Compound, Symmetry, System, Method, Remark, Result
Y2GeO5, No. 14, hole carriers, HSE06+SOC, -, (S²σ/τ)_max at T = 300 K 14 ×10¹⁰ W/(m K² s); (S²σ/τ)_max at T = 600 K 18 ×10¹⁰ W/(m K² s); (S²σ/τ)_max at T = 900 K 19 ×10¹⁰ W/(m K² s)
ZrTe, P-6m2, holes, r2SCAN+SOC, "The undoped crystal's own electrons and holes change the coefficient by 10 μV/K or more up to 10²⁰ per cm³ at 300 K, up to 10²⁰ at 600 K and up to 10²¹ at 900 K, and the second set's often at heavier doping and lower temperature too. Those values hang on the overlap, and on giving electrons and holes the same relaxation time. r2SCAN can close a real gap. HSE06 gives these bands no gap", (S²σ/τ)_max at T = 300 K 5.8 ×10¹⁰ W/(m K² s); (S²σ/τ)_max at T = 600 K 17 ×10¹⁰ W/(m K² s); (S²σ/τ)_max at T = 900 K 30 ×10¹⁰ W/(m K² s)
LiCa3SbO6, No. 167, hole carriers, r2SCAN+SOC, -, (S²σ/τ)_max at T = 300 K 23 ×10¹⁰ W/(m K² s); (S²σ/τ)_max at T = 600 K 32 ×10¹⁰ W/(m K² s); (S²σ/τ)_max at T = 900 K 32 ×10¹⁰ W/(m K² s)
Ga4SnSb2Se, No. 121, electron carriers, r2SCAN+SOC, "The undoped crystal's own electrons and holes change the coefficient by 10 μV/K or more up to 10¹⁸ per cm³ at 600 K and up to 10¹⁹ at 900 K, and the second set's often at heavier doping and lower temperature too. Those values hang on the gap, and on giving electrons and holes the same relaxation time. r2SCAN usually makes a gap too narrow. HSE06 gives these bands a gap of 0.59 eV", (S²σ/τ)_max at T = 300 K 4.2 ×10¹⁰ W/(m K² s); (S²σ/τ)_max at T = 600 K 16 ×10¹⁰ W/(m K² s); (S²σ/τ)_max at T = 900 K 34 ×10¹⁰ W/(m K² s)
SrMg2Bi2, No. 164, electron carriers, HSE06+SOC, -, maximum S²σ/τ at 300 K for abs(S) ≥ 100 μV/K 16 ×10¹⁰ W/(m K² s)
orthorhombic LiMgN, -, electron carriers, r2SCAN+SOC, -, (S²σ/τ)_max at T = 300 K 10 ×10¹⁰ W/(m K² s); (S²σ/τ)_max at T = 600 K 29 ×10¹⁰ W/(m K² s); (S²σ/τ)_max at T = 900 K 52 ×10¹⁰ W/(m K² s)
CuSi2P3, No. 44, hole carriers, HSE06+SOC, -, (S²σ/τ)_max at T = 300 K 8.3 ×10¹⁰ W/(m K² s); (S²σ/τ)_max at T = 600 K 22 ×10¹⁰ W/(m K² s); (S²σ/τ)_max at T = 900 K 33 ×10¹⁰ W/(m K² s)
LiLaP4O12, No. 15, hole carriers, HSE06+SOC, "The holes are so heavy that they may hop rather than move in bands, which the calculation assumes", (S²σ/τ)_max at T = 300 K 3.6 ×10¹⁰ W/(m K² s); (S²σ/τ)_max at T = 600 K 3.9 ×10¹⁰ W/(m K² s); (S²σ/τ)_max at T = 900 K 3.9 ×10¹⁰ W/(m K² s)
ThCN, No. 12, electron carriers, HSE06+SOC, -, (S²σ/τ)_max at T = 300 K 16 ×10¹⁰ W/(m K² s); (S²σ/τ)_max at T = 600 K 28 ×10¹⁰ W/(m K² s); (S²σ/τ)_max at T = 900 K 40 ×10¹⁰ W/(m K² s)
BaLaCuSe2S, No. 63, electron carriers, HSE06+SOC, -, (S²σ/τ)_max at T = 300 K 3.3 ×10¹⁰ W/(m K² s); (S²σ/τ)_max at T = 600 K 9.0 ×10¹⁰ W/(m K² s); (S²σ/τ)_max at T = 900 K 16 ×10¹⁰ W/(m K² s)
KCuHfS3, No. 63, electron carriers, HSE06+SOC, -, (S²σ/τ)_max at T = 300 K 17 ×10¹⁰ W/(m K² s); (S²σ/τ)_max at T = 600 K 39 ×10¹⁰ W/(m K² s); (S²σ/τ)_max at T = 900 K 55 ×10¹⁰ W/(m K² s)
BeSnN2, Pna21, electrons, r2SCAN+SOC, -, (S²σ/τ)_max at T = 300 K 1.9 ×10¹⁰ W/(m K² s); (S²σ/τ)_max at T = 600 K 5.2 ×10¹⁰ W/(m K² s); (S²σ/τ)_max at T = 900 K 9.3 ×10¹⁰ W/(m K² s)